DFT-PBE predicts that BiCd4O(BO3)3 (Cm) has a net magnetic moment of 0.00 μB per formula unit.
DFT-r2SCAN predicts that Ta4VMo (P4/mmm) has a total spin moment of 0.00 μB per formula unit.
DFT-r2SCAN predicts that CeY₃N₄ (P2/c) has a total magnetic moment of 0.00 μB/formula unit.
DFT-r2SCAN predicts that Ti₃WSi₄As₄ (P4mm) has a total magnetic moment of 0.00 μB/formula unit.